Formula  Symmetry  System  Functional  Result
La$_{4}$N$_{2}$S$_{2}$Se  C2/m  -  r²SCAN+rVV10 shifted to the HSE06 gap  static index of refraction (electronic only) 2.53; ε$_{∞}$ 6.38; 589 nm refractive index 2.73; long-wavelength birefringence 0.090; birefringence value (Δn) at λ = 589 nm 0.109; photon energy hν at the 1 per micron onset of direct absorption 2.34 eV
melilite-type Ba$_{2}$CoO$_{7}$Si$_{2}$  -  neutral vacant barium site, Ba-rich  r²SCAN+U  ΔM$_{tot}$ 0.0 μB